First-principles data

Formula, Symmetry, Theory, D(EF) with spin-orbit interaction [per eV per atom]
Ba-Ca-Mg-Au compound Ba₃Ca₂Mg₂Au₄, No. 164, r²SCAN, 0.56
Ca-Ru-Sn compound CaRu₄Sn₆, No. 121, r²SCAN, 0.57